Computed values

Ag3 Cr1 S4 (space group No. 121), As-on-S substitution, sublattice concentration 1/16 | PBEsol+DMFT | largest lasting moment of a d shell in the paramagnet: 1.528 μB | largest instantaneous moment of a d shell: 2.336 μB
O6 Ti1 Zr2 (space group No. 136) | r²SCAN | bulk over shear modulus: 2.10 | longitudinal sound speed: 8.46 km/s | transverse sound speed: 4.56 km/s | mean sound speed: 5.09 km/s | Debye temperature: 662 K | minimum lattice thermal conductivity: 1.9 W/(m K)